## Rb2CdCl4 in I4/mmm, tetragonal
MS2 results
volume of the conventional unit cell (Z = 2): 445.8 Å³
volume per atom: 31.84 Å³

## Ta2ReTe3S3 in Cm
rev-vdW-DF2 results
volume of the conventional unit cell: 408.5 Å³
number of atoms in the cell: 18
volume per atom: 22.69 Å³

## Hf2SnGeO8 in Cmm2, orthorhombic
revPBE0 results
volume of the conventional unit cell: 281.3 Å³
number of atoms in the cell: 24
volume per atom: 11.72 Å³

## Cr2TaMoC4 in P2/m, monoclinic
DFT-PBEsol results
volume of the conventional unit cell (8 atoms): 76.17 Å³

## SrLaAg2As2 in P-3m1
DFT-r2SCAN results
volume of the conventional unit cell: 147.0 Å³
number of formula units Z: 1
volume per atom: 24.50 Å³

## GaGeRuO6 in P42nm, tetragonal
DFT-r2SCAN results
volume of the conventional unit cell: 180.2 Å³
number of formula units Z: 2

## Sc2Rh5B2Te in P4/mbm, tetragonal
DFT-r2SCAN results
volume of the conventional unit cell: 280.4 Å³
number of atoms in the cell: 20

## defect chalcopyrite HgGa2S4 in I-4, tetragonal
MACE-MPA-0 (machine-learned potential) results
volume of the conventional unit cell: 334.6 Å³
number of atoms in the cell: 14

## Cu3Au-type ZnPt3
DFT-PBEsol results
volume of the conventional unit cell (Z = 1): 58.21 Å³

## HfZr3Br8 in R3m
r2SCAN+D3(BJ) results
volume of the conventional unit cell (hexagonal axes, 36 atoms): 888.7 Å³

## KTlCu4Nb2S8 in Pm
DFT-r2SCAN results
volume of the conventional unit cell: 376.3 Å³
number of atoms in the cell: 16

## Sc2Co4Ga3 in C2/m, monoclinic
DFT-r2SCAN results
volume of the conventional unit cell: 249.5 Å³
number of atoms in the cell: 18
volume per atom: 13.86 Å³

## La2S2Se in Immm, orthorhombic
PET-OMAD-S (machine-learned potential) results
volume of the conventional unit cell: 326.7 Å³
number of atoms in the cell: 10

## CuScO2 in C2/m, monoclinic
DFT-PBEsol results
volume of the conventional unit cell (Z = 2): 100.8 Å³

## ScTiPtGa in P4mm, tetragonal
LAK results
volume of the conventional unit cell (4 atoms): 68.99 Å³
volume per atom: 17.25 Å³

## CoCu in Pm-3m, cubic
DFT-r2SCAN results
volume of the conventional unit cell (2 atoms): 22.32 Å³

## SnGeO4 in P21/c, monoclinic
MACE-MPA-0+D3(BJ) (machine-learned potential) results
volume of the conventional unit cell (12 atoms): 130.9 Å³

## NaH3SeO5 in Cc, monoclinic
DFT-PBEsol results
volume of the conventional unit cell: 466.0 Å³
number of atoms in the cell: 40

## Ba3Mn2O5 in Immm, orthorhombic
DFT-PBEsol results
remark: not the ground state
volume of the conventional unit cell: 316.5 Å³
number of formula units Z: 2

## ZrSiS4 in I41/amd, tetragonal
DFT-PBEsol results
volume of the conventional unit cell: 498.7 Å³
number of atoms in the cell: 24
volume per atom: 20.78 Å³

## Pd2AgSn2 in P3m1, trigonal
PET-OMat-S (machine-learned potential) results
volume of the conventional unit cell: 100.7 Å³
number of formula units Z: 1

## CoNi4Pt7 in P-1, triclinic
DFT-r2SCAN results
volume of the conventional unit cell (Z = 1): 163.6 Å³

## Ga2Al3BSb5As in Cm, monoclinic
DFT-r2SCAN results
volume of the conventional unit cell: 628.9 Å³
number of atoms in the cell: 24

## SiGe in P21/m, monoclinic
DFT-PBEsol results
volume of the conventional unit cell: 171.9 Å³
number of formula units Z: 4
volume per atom: 21.48 Å³